[DFT (r2SCAN)] monoclinic CdPd₂Mn in P2/m, #10, (001) slab (remark: on (001), S next to Cd and Pd, H to Pd): r2SCAN H₂S(g) dissociative chemisorption barrier = 0.17 eV, kinetic barrier to dissociation of surface-bound H₂S with the r2SCAN meta-GGA = 0.42 eV, energy of the H₂S dissociation transition state with the r2SCAN functional = 0.17 eV, final-state energy for H₂S dissociation onto adjacent sites (r2SCAN) = -0.62 eV